First-principles data

Formula  Space group  Theory  Result
La2RhPt3Si4  P-4m2  PBEsol+DMFT  Sommerfeld parameter γ 12.65 mJ/(mol K²)
Rb$_{3}$PdH$_{5}$  #127  DFT (r2SCAN)  constant-volume heat capacity at 50 K 73.8 J/(mol K); constant-volume heat capacity at 100 K 98.1 J/(mol K); constant-volume heat capacity at 200 K 125.1 J/(mol K); constant-volume heat capacity at 298 K 147.6 J/(mol K); constant-volume heat capacity at 600 K 185.4 J/(mol K); constant-volume heat capacity at 1000 K 205.2 J/(mol K)